First-principles data

1. Y3Fe4Ge4 (C2/m): r²SCAN unit cell volume 390.5 Å³, number of atoms in the cell 22
2. RuNi2Si2 (I4/mmm): r²SCAN unit cell volume (10 atoms) 121.7 Å³
3. tetragonal Zr2PtNi (#123): PET-OMat-S (machine-learned potential) unit cell volume (4 atoms) 70.82 Å³, volume per atom 17.71 Å³
4. orthorhombic LaPtGe2 (#63): r²SCAN unit cell volume 338.9 Å³, number of formula units Z 4
5. monoclinic CaV4CoInSi (#12): r²SCAN unit cell volume (Z = 12) 1547 Å³, volume per atom 16.11 Å³
6. Y2CoSi (Amm2): r²SCAN unit cell volume (Z = 2) 173.4 Å³
7. Ti2FeRh (Fm-3m): r²SCAN unit cell volume (16 atoms) 226.2 Å³
8. SrAl2H2 (P-3m1): r²SCAN unit cell volume 84.40 Å³, number of formula units Z 1
9. molybdenite (molybdenum disulphide) (#194): r2SCAN+rVV10 unit cell volume 109.3 Å³, number of atoms in the cell 6
10. trigonal Th2Fe9Si (#156): r²SCAN unit cell volume 184.0 Å³, number of atoms in the cell 12, volume per atom 15.33 Å³
11. tetragonal ScGa (#141): r²SCAN unit cell volume 318.2 Å³, number of atoms in the cell 16, volume per atom 19.89 Å³
12. triclinic Ca13Hg2 (#2): r²SCAN unit cell volume 584.7 Å³, number of formula units Z 1